Computed values

AlLaPt2 [Pnma, #62] by r²SCAN -> energy of formation -1.23 eV per atom
O4PbTl2 [Fd-3m, #227] by HSE -> energy of formation -0.69 eV per atom